Computed values

MoPt2Ni [P4/mmm, no. 123] was studied in MACE-MPA-0 (machine-learned potential), where its shear modulus (VRH average) equals 96.95 GPa, its polycrystalline Young's modulus (Hill) equals 257.4 GPa, its elastic modulus C11 equals 340.4 GPa, its elastic modulus C12 equals 206.7 GPa, its elastic modulus C13 equals 194.4 GPa and its elastic modulus C33 equals 370.9 GPa. V3Fe5 [R32, no. 155] was studied in PET-OMat-S (machine-learned potential), where its shear modulus (VRH average) equals 81.47 GPa, its polycrystalline Young's modulus (Hill) equals 210.3 GPa, its elastic modulus C11 equals 278.8 GPa, its elastic modulus C12 equals 112.3 GPa, its elastic modulus C13 equals 118.7 GPa and its elastic modulus C33 equals 252.3 GPa.